First-principles data

With DFT-r2SCAN, we obtain for Ti2NiAl3 (space group P6_3/mmc, #194) an interband ε2 at 3 eV of 14 and an interband ε2 at 5 eV of 12.
With r2SCAN+U, we obtain for Ca2CoF6 (space group P2_1/c, #14) an E_hull of 81 meV/atom and a calculated density of 3.40 g/cm3.